Calculated properties

Experiment gives CdSe (P63mc) a band gap of 1.7 eV (bulk). We ran DFT-HSE06 on hexagonal CdSe and found that its calculated band gap is 1.54 eV. We ran DFT-r2SCAN on CrCoPt$_2$ (P4/mmm) and found that its permittivity at 633 nm (ε2) is 38. We ran r2SCAN+rVV10 with HSE06 band edges on the point defect Cl$_{\mathrm{O}}$ in C$_4$H$_4$BrN$_2$NaO$_3$ (C2/c) (8f site at (0.15, 0.36, 0.86), in equilibrium with the host's decomposition products) and found that its formation energy with Fermi level in mid gap is 2.58 eV. When Se vacancy in BaLaAgSe2S (Cmcm) is calculated with r2SCAN+rVV10 with HSE06 band edges (remark: further charges may be stable), the zero phonon line (electron capture at charge +2) is 1.26 eV, the relaxation energy (electron capture at charge +2) is 0.62 eV, the mean phonon energy (electron capture at charge +2) is 13 meV, the lower bound on the Huang Rhys factor (electron capture at charge +2) is 46.2, the classical barrier to nonradiative capture (electron capture at charge +2) is 0.16 eV and the emission peak if radiative (electron capture at charge +2) is 0.64 eV. When the point defect V$_{\mathrm{La}}^{×}$ in La$_6$BO$_6$N$_3$ (Cmcm) (4c site (0, 0.05, 0.25), under La-rich conditions) is calculated with DFT-r2SCAN, the formation energy is 8.82 eV. We ran DFT-r2SCAN on BaPt$_6$Si$_4$ (P1) and found that its unscreened plasma energy of free electrons is 2.45 eV, its least unscreened plasma energy over polarisations is 2.17 eV, its lowest plasmon is 14.90 eV, its plasmonic quality −ε1/ε2 at 633 nm is 0.05, its sunlight absorbed by an opaque piece is 45 % and its daylight through a 10 nm film is 30 %. When the (111) surface of PtCu3 (Pm-3m) is calculated with BEEF-vdW, on RPBE's structures, the adsorption energy of S by BEEF-vdW is -1.08 eV. We ran DFT-r2SCAN on MgCrPt$_6$ (P4/mmm) and found that its states at the Fermi level per eV per atom of its element (Cr 3d) is 2.46 and its states at the Fermi level per eV per atom of its element (Pt 5d) is 1.03. We ran r2SCAN+rVV10 on a hexagonal AuSn(0001)/cubic Xe(111) stack and found that its shortest distance across is 3.79 Å and its interface dipole is 0.51 eV. We ran DFT-r2SCAN on SrNb$_2$V$_2$O$_{11}$ (Cm) and found that its mean electronic permittivity is 4.54. When Na$_3$Sc$_2$InS$_6$ (C2/m) is calculated with DFT-r2SCAN, the quadrupole coupling size (In) is 6.26 MHz and the highest NQR line (In) is 1.04 MHz. When CsLiCdTeSe (C222$_1$) is calculated with AM05, the volume is 31.4 Å³/atom.